Simulation summary

sinoite (disilicon dinitride oxide) by evGW0 from r²SCAN → least direct gap by evGW0 7.97 eV